First-principles data

At the HSE06 level, Li3CaCuN2 [Imma] shows a computed band gap of 1.13 eV.

According to r²SCAN, ZnNpO4 [Cmmm] has a Np-projected spin moment magnitude from a calculation with spin-orbit coupling of 0.85 μ_B.

At the r2SCAN+U level, Mn2Sc2O7 [Fd-3m] shows a band gap pressure coefficient of 22.5 meV/GPa, a computed band gap volume deformation potential of -5.07 eV, a computed hydrostatic deformation potential of the lowest direct gap (dE/d ln V) of -5.50 eV, a logarithmic derivative of the magnetic moment with respect to volume of 0.49 and a bulk modulus under hydrostatic loading of 226 GPa.

According to r²SCAN, MgZn2Ga [Cmcm] has a single-crystal elastic constant C44 of 55.7 GPa, a single-crystal elastic constant C55 of 42.1 GPa and a single-crystal elastic constant C66 of 22.3 GPa.

According to r²SCAN, Ba3CaPd [Cm] has a maximum local magnetic moment of 0.06 μ_B, a spontaneous magnetization of 0.00 T, an absolute DOS spin polarization at E_F of 0.00 % and an energetic preference for ferromagnetism over the lowest-lying alternative ordering of -13 meV per magnetic atom.

According to GGA-PBEsol, Ga5PAsSb3 [R3m] (+1% uniaxial strain along [11-20]) has an elastic strain energy of 0.599 meV per atom and an applied uniaxial stress (σ > 0 for tension) of 0.780 GPa.

According to r²SCAN, the BaCaV2O7 (001) surface [Pnma] (terminated by O over O and O) has a computed E_gap at the surface of 3.22 eV.

At the HSE06 level, Lu2In2GaN5 [R-3m] shows a ΔH_f of -0.61 eV/atom.

At the r²SCAN level, CaRh2GaSn [P4/nmm] shows an electronic DOS at the Fermi energy of 0.47 per eV per atom.

At the r²SCAN level, Pd6Cu2Si [P42/mnm] shows a CIELAB lightness L* of 82, an a* coordinate in CIELAB color space of 0.00, a CIELAB b* of 5 and a colour coordinate C* (CIELAB) of 5.

At the r²SCAN level, SrSnS3 [R-3] shows a CBM effective mass of 0.35 m_e.

At the r2SCAN+rVV10 level, tetragonal FePt(100) on top of PuBr3-type DyCl3(010) shows a shortest interatomic distance across the interface of 3.05 Å and an interface dipole Δ of 0.229 eV.

According to r2SCAN+rVV10, cubic SiGe(110) on top of orthorhombic Sr2Ta2O7(010) has a work of interfacial separation of 1.02 J m-2, a shortest interatomic distance across the interface of 1.77 Å and an interface dipole Δ of 1.52 eV.

According to r2SCAN shifted to the HSE06 gap, Sr2SnS5 [P21212] has a n(0) of 2.44, an ε_inf of 5.96, a refractive index n (λ = 589 nm) of 2.66, an optical birefringence (λ → ∞) of 0.101, a Δn(589 nm) of 0.139 and an absorption threshold for vertical transitions at α = 1 μm⁻¹ of 2.38 eV.

According to r2SCAN+rVV10, La7MnCl12 [R-3] has a VB1–VB2 splitting in the spin channel of the VBM of 0.14 eV.

At the r2SCAN+rVV10 level, CoAl(110) on Ti-ended Ti2SnC(0001) (211 MAX structure) shows a work of separation (WoS) of 4.61 J m-2, an effective work of adhesion min(W_sep, 2γ_metal) of 4.61 J m-2, an equilibrium contact angle of 43.4 deg and an equilibrium interface separation d_eq of 2.27 Å.

According to r2SCAN+rVV10, Ag(001) deposited on Si3N4(10−10) (α-silicon nitride structure) has an equilibrium interface separation d_eq of 1.90 Å.

At the r²SCAN level, the (112) surface of TaMo2Si6 [I4/mmm] shows an E_surf of 2.43 J m-2.

According to HSE06 with spin–orbit coupling, n-type conduction in ordered W0.5Mo0.5O3 [R3m] has an absolute Seebeck coefficient S(T = 600 K) at doping level N = 1e+18 cm⁻³ of -693 uV/K, an absolute Seebeck coefficient S(T = 600 K) at doping level N = 1e+19 cm⁻³ of -495 uV/K, an absolute Seebeck coefficient S(T = 600 K) at doping level N = 1e+20 cm⁻³ of -300 uV/K and an absolute Seebeck coefficient S(T = 600 K) at doping level N = 1e+21 cm⁻³ of -140 uV/K.

According to r²SCAN, PtSO4 [P42/m] has a Pt 5d orbital occupancy per atom of 8.4, a VBM-referenced center of mass of the occupied Pt 5d partial DOS of -1.41 eV, a S 3p orbital occupancy per atom of 1.2, a VBM-referenced center of mass of the occupied S 3p partial DOS of -8.18 eV, an O 2p orbital occupancy per atom of 4.8 and a VBM-referenced center of mass of the occupied O 2p partial DOS of -5.07 eV.

According to r²SCAN, HfMnCu4 [F-43m] has a Drude plasma energy ħΩ_p of 4.41 eV, an RMS Fermi velocity of 3.96 ×10⁵ m/s, a product of electrical resistivity ρ and carrier mean free path λ of 10.6 ×10⁻¹⁶ Ω m² and a spin polarization of the current of 5 %.

According to LDA, YCuZnIn2 [I4mm] (remark: doubtful: it includes the strain energy of another functional's geometry) has a ΔH_f of -0.31 eV/atom.

At the r2SCAN+rVV10 level, Ge2PtSe6 [C2/m] shows a ΔH_f of -0.31 eV/atom.

According to r2SCAN+U, CuSnO3 [P63/mmc] has a ρ of 6.78 g/cc and an electronic density of states at the Fermi level N(E_F) of 0.082 per eV per atom.

According to r²SCAN, KNaHfO3 [C2/c] has a hole eff. mass (c direction) of 2.6 m_e, a m_h* (⊥ bc plane) of 4.5 m_e and a m_h* along b of 12 m_e.

At the r²SCAN level, Hf2IrPtCu2Al2 [P-4m2] shows a ρ of 12.49 g/cc, a mean nearest-neighbor separation of 2.706 Å, a lattice parameter a of 4.435 Å, a c of 6.255 Å and a ⟨d_NN⟩ (Hf site, 8-fold coordination) of 2.714 Å.

According to HSE06, Ti incorporated on the Zr sublattice in ordered Hf0.5Zr0.5O2 [Cmmm] (remark: further charges may be stable) has a zero-phonon line for hole capture in charge state -1 of 3.44 eV, a Franck–Condon relaxation energy on hole trapping by the -1 charge state of 1.21 eV, a mean phonon energy E_ph for capture of a hole by the -1 charge state of 75 meV, a Huang–Rhys factor (lower bound) for hole capture in the -1 charge state of 16.0, a classical NMP hole-capture barrier (initial charge state -1) of 1.03 eV and a free-to-bound emission peak (radiative hole capture, initial q = -1) of 2.23 eV.

According to r2SCAN+rVV10, BaCaSnCl6 [P-31c] has a ⟨V_Bader⟩(Ba) of 28.4 Å³, a ⟨V_Bader⟩(Ca) of 13.1 Å³, a ⟨V_Bader⟩(Sn) of 22.2 Å³ and a ⟨V_Bader⟩(Cl) of 36.4 Å³.

According to r²SCAN, Sc3Ni2CuAl3 [P-62m] has a CIELAB lightness L* of 81, an a* coordinate in CIELAB color space of -1, a CIELAB b* of 2 and a colour coordinate C* (CIELAB) of 2.

In experiments on AlAs (cubic, F-43m), the formation enthalpy is -116.3 kJ/mol, or -0.6027 eV/atom (298 K). According to WC, rock-salt AlAs [Fm-3m] has a ΔH_f of -0.24 eV/atom.

According to HSE06, As migration by the interstitial mechanism in YF3 [Pnma] (orthorhombic, charge -1) has a migration barrier for 3D diffusion of 0.95 eV.

At the PET-OMat-S (machine-learned potential) level, TaCo2Al3 [P4/mmm] shows a ΔH_f of -0.48 eV/atom.